Simulation summary

r2SCAN meta-GGA gives CaAuIn2 (Cmcm, orthorhombic) a perceptual lightness L* of 81, a CIE 1976 a* coordinate of 0.00, a CIE 1976 b* coordinate of -5 and a colour coordinate C* (CIELAB) of 5.

r2SCAN meta-GGA predicts that Mg2Pd2Au3 (C2/m, monoclinic) has a volume-normalised absorption cross-section of a small spherical particle in water over 400–700 nm of 25 μm²/μm³ and a volume-normalised absorption cross-section of a small spherical particle in water over 700–1350 nm of 4.8 μm²/μm³.

r2SCAN meta-GGA predicts that LiSr2Pt4Si3 (P-4m2) has a calculated energy band gap of 0.00 eV.

r²SCAN+rVV10 with HSE06 band edges predicts that the AgCd2GaS4(100) [Pmn2_1]/AlAs(110) [F-43m] heterojunction has a band offset VBM(film) − VBM(substrate) of -0.65 eV and a band offset CBM(film) − CBM(substrate) of -0.41 eV.

r2SCAN meta-GGA predicts that an interstitial Si atom in Pt2Ga2Al (P-3m1, trigonal) (remark: with one Ga atom pushed out of its site, with the framework broken) has a binding energy (BE) of one additional Si atom of -2.26 eV.

r²SCAN+U gives Li2UCl6 (P-31m) a hole effective mass mh* in the (001) plane of 7.4 m_0 and a hole effective mass along the c axis of 6.3 m_0.

r²SCAN+rVV10 gives MgAl2O4(100) [Fd-3m] with a LaH2(110) [Fm-3m] overlayer, coincidence cell 2 a smallest cross-interface atomic separation of 1.83 Å.

r²SCAN+U gives Ba4Mn3HfO12 (R-3m) (remark: without LO-TO splitting) a highest phonon wavenumber at q = 0 (without LO–TO splitting) of 797 cm^-1.

r²SCAN shifted to the HSE06 gap predicts that Cs2KSn2F7 (C2/m) has an E_onset (direct absorption, α = 1/μm) of 4.52 eV, a calculated onset–gap separation (E_onset − E_gap) of 0.25 eV, an E_onset (direct absorption, α = 10/μm) of 4.86 eV, an absorption coefficient at 589 nm from direct transitions of 0.00 per μm and an ideal solar cell efficiency for a 0.5 μm thick absorber with direct absorption only of 0.0 %.

r²SCAN + SOC predicts that HgP2 (Pna2_1, orthorhombic) has an intrinsic Saa(900 K) of 178 uV/K, a thermoelectric power of the undoped crystal parallel to the b axis at 900 K of -84 uV/K and an undoped c-axis Seebeck coefficient at 900 K of 48 uV/K.

HSE06 hybrid DFT predicts that O substituting for As in chalcopyrite Ga0.5Al0.5As has a (+/-) thermodynamic transition level above the valence band edge of 1.22 eV and a (+/-) thermodynamic transition level below the conduction band edge of 0.86 eV.

HSE06+BSE predicts that Ca3Sc3Sn2TaO14 (P321) (at 12 GPa) has a lowest direct exciton binding energy of 0.621 eV, an E_opt (first bright exciton) of 4.269 eV and a refractive index at λ = 589 nm from the Bethe–Salpeter equation of 2.041.

r2SCAN meta-GGA gives Hf4VIr3 (I4/mmm, tetragonal) a highest nuclear quadrupole resonance frequency of vanadium of 0.021 MHz.

r2SCAN meta-GGA gives YScCu2 (P4/mmm, tetragonal) an unscreened intraband plasma energy of 4.84 eV, a minimum unscreened plasma energy over polarizations of 4.04 eV, a lowest plasmon excitation energy of 12.45 eV, a Q_LSP (−ε′/ε″) at 633 nm of 0.19, a percentage of solar radiation absorbed by an opaque slab of 39 % and a visible light transmittance of a 10 nm film of 45 %.

r2SCAN meta-GGA gives Y6As2P3Te (C2/m) an electric field gradient Vzz at As of -0.43 ×10²¹ V/m², a quadrupole asymmetry parameter for arsenic of 0.92, an absolute value of the nuclear quadrupole coupling constant of arsenic of 3.26 MHz, a highest nuclear quadrupole resonance frequency of arsenic of 1.85 MHz, an electric field gradient Vzz at Te of 1.65 ×10²¹ V/m² and a quadrupole asymmetry parameter for tellurium of 0.71.

HISS predicts that YZnGa2Al4 (P4/mmm, tetragonal) has a calculated energy band gap of 0.00 eV.

r2SCAN meta-GGA predicts that Mg2TiPt3 (P4/mmm, tetragonal) has a total magnetic moment per atom of 0.11 μ_B/atom.

r2SCAN meta-GGA gives FeCoAlGe (F-43m, cubic) a mean net atomic charge of Fe from Bader analysis of -0.83 e, a mean net atomic charge of Co from Bader analysis of -1.01 e, a mean net atomic charge of Al from Bader analysis of 2.06 e and a mean net atomic charge of Ge from Bader analysis of -0.23 e.

r2SCAN meta-GGA predicts that Ni2IrZn6 (P-3m1, trigonal) has a real dielectric function ε1(633 nm) of -5.9 and an ε2 at 633 nm of 19.

r2SCAN meta-GGA gives Nb2GaC (R3m, rhombohedral) a ΔEf of -0.63 eV per atom.

dielectric-dependent PBE0 predicts that BeO in contact with SiGe (remark: a learned potential made the glass; this method failed its lab check) has a calculated insulator band gap of 8.335 eV.

evGW0@PBEsol gives ScInO3 (R-3) a calculated energy band gap of 4.90 eV.

r2SCAN meta-GGA gives BaNi3P7 (R3m) a total magnetic moment per atom of 0.00 μ_B/atom.

HSE06 hybrid DFT gives Sr6CoRu2O12 (C2/m) a max abs(m) in Co atomic spheres of 2.62 Bohr magnetons, a max abs(m) in Ru atomic spheres of 1.55 Bohr magnetons and a max abs(m) in O atomic spheres of 0.18 Bohr magnetons.

r²SCAN+rVV10 gives monolayer WSSe (Se side down)/graphite an unrelaxed work of separation W_sep of 0.329 J m⁻², an out-of-plane spacing between the 2D layer and the electrode of 3.591 Å, a WF of the contact of 4.294 eV and a vacuum level change (sheet-covered minus bare surface) of 0.903 eV.

r2SCAN meta-GGA gives Mg6CdZnO8 (P4/mmm, tetragonal) a hole effective mass mh* in the (001) plane of 0.44 m_0.

PBEsol + SOC predicts that sudburyite (PdSb) has a high-energy cut-off of the phonon spectrum of 27 meV.

HSE06 hybrid DFT gives Cd2Ge3 (C2/m, monoclinic) a calculated energy band gap of 0.00 eV.

r²SCAN+rVV10 predicts that ReOCl4 (P2_1/c, monoclinic) has a ΔEf of -1.07 eV per atom.

r2SCAN meta-GGA predicts that Mg3AuIn (Pm-3m, cubic) has an electric field gradient Vzz at In of -9.06 ×10²¹ V/m², a quadrupole asymmetry parameter for indium of 0.00, an absolute value of the nuclear quadrupole coupling constant of indium of 169 MHz and a highest nuclear quadrupole resonance frequency of indium of 28.2 MHz.

HSE06 hybrid DFT predicts that Ti2Zn (P-62m, hexagonal) (remark: doubtful: it relaxed to a cell whose proportions differ from the given one's by over 8%) has a density of states N(E) averaged over approximately EF ± 0.2 eV of 0.509 states/eV per atom, a Hill shear modulus of 62.53 GPa, a Hill-averaged Young's modulus of 158.5 GPa, a C11 of 182.6 GPa, a C12 of 66.25 GPa and a C13 of 79.77 GPa.

r²SCAN+U+rVV10 gives RbTi2Cl6 (C2/m, monoclinic) an average volume per atom of 28.7 Å3/atom.